r2SCAN+rVV10 predicts that PbV2O6 in P-3 has a total spin moment per formula unit of 0.00 μB. r2SCAN meta-GGA predicts that CdBaO2 in Fdd2 has a total spin moment per formula unit of 0.00 μB. r2SCAN meta-GGA gives perovskite CrNdO3 (remark: 4f moments left out) a total spin moment per formula unit of 0.00 μB. r2SCAN meta-GGA gives InSbO3 in R-3 a total spin moment per formula unit of 0.00 μB. r2SCAN meta-GGA predicts that Be2CuPt in P2_1 has a total spin moment per formula unit of 0.00 μB. r2SCAN meta-GGA predicts that monoclinic Li2CO3 has a total spin moment per formula unit of 0.00 μB. SCAN gives IrBaK2O4 in I-4m2 a total spin moment per formula unit of 0.00 μB. r2SCAN+rVV10 gives Ta2AgF12 in P-1 a total spin moment per formula unit of 1.00 μB.